Calculated properties

Within DFT (PBEsol), Ti5Cu3Ga2 (P3m1) is found to have a cell volume (Z = 1) of 148.6 Å³ and a volume per atom of 14.86 Å³.
beta-NaFeO$_{2}$ was studied in r2SCAN+D4, where its cell volume equals 221.9 Å³ and its number of formula units Z equals 4.